Computed values

Crystal, Space group, Method, Result
NaLiMoF6, C2/c, r²SCAN+U, saturation magnetisation μ_0M_s 0.20 T
NiPtZn, Amm2, r2SCAN, saturation magnetisation μ_0M_s 0.11 T; DOS spin polarization at EF -3 %
Na₃NiMn₃S₈, "R3̄m, No. 166", r2SCAN, saturation magnetisation μ_0M_s 0.11 T; DOS spin polarization at EF 10 %
RbK2CeCl6, P21/c, r²SCAN+U, saturation magnetisation μ_0M_s 0.034 T
LiEuBr₄, "I4₁/a, No. 88", r²SCAN+rVV10, saturation magnetisation μ_0M_s 0.42 T; DOS spin polarization at EF 95 %
Y₈Sn₅P, "I4̄, No. 82", r2SCAN, saturation magnetisation μ_0M_s 0.025 T; DOS spin polarization at EF 54 %
C₉H₁₃EuN₄O₉, "P1̄, No. 2", r²SCAN+rVV10, saturation magnetisation μ_0M_s 0.22 T; DOS spin polarization at EF 64 %
Ba₆Mg₂₃, "Fm3̄m, No. 225", r2SCAN, saturation magnetisation μ_0M_s 0.012 T; DOS spin polarization at EF 1 %
Ni14RuGa, Amm2, r2SCAN, saturation magnetisation μ_0M_s 0.69 T; DOS spin polarization at EF -63 %
LiCu₂PdCl₆, "P1, No. 1", r2SCAN, saturation magnetisation μ_0M_s 0.054 T
Ag2PbInCl8, P2/m, r²SCAN+rVV10, saturation magnetisation μ_0M_s 0.037 T; DOS spin polarization at EF -89 %
V₄SnGeN₂, "P6̄m2, No. 187", r2SCAN, saturation magnetisation μ_0M_s 0.054 T; DOS spin polarization at EF 9 %
NaLi₂CeBr₆, "R3, No. 146", r²SCAN+U, saturation magnetisation μ_0M_s 0.041 T
Co₈Ni, "I4/mmm, No. 139", r2SCAN, saturation magnetisation μ_0M_s 1.87 T; DOS spin polarization at EF -63 %
CeYBr₆, "C2/m, No. 12", r²SCAN+rVV10, saturation magnetisation μ_0M_s 0.042 T
KGdP₂O₇·2H₂O, "P2₁/c, No. 14", r2SCAN, saturation magnetisation μ_0M_s 0.39 T
Ag₂CoCr₂S₆, "C2/m, No. 12", r2SCAN, saturation magnetisation μ_0M_s 0.27 T; DOS spin polarization at EF 91 %
Sr3MnFeO7, I4mm, r²SCAN+U, saturation magnetisation μ_0M_s 0.32 T
KIn₂TiCl₆, "P1̄, No. 2", r²SCAN+U+rVV10, saturation magnetisation μ_0M_s 0.041 T
YTiSi₂O₇, "C2, No. 5", r²SCAN+U, saturation magnetisation μ_0M_s 0.089 T
CeGdSe₄S₂, "Amm2, No. 38", r²SCAN+rVV10, saturation magnetisation μ_0M_s 0.49 T; DOS spin polarization at EF 57 %
CsCl-type LaCd, Pm-3m, r2SCAN, saturation magnetisation μ_0M_s 0.086 T; DOS spin polarization at EF 33 %
Co2Pd, I4/mmm, r2SCAN, saturation magnetisation μ_0M_s 1.33 T; DOS spin polarization at EF -66 %
BaEuInNbO₆, "F4̄3m, No. 216", r2SCAN, saturation magnetisation μ_0M_s 0.58 T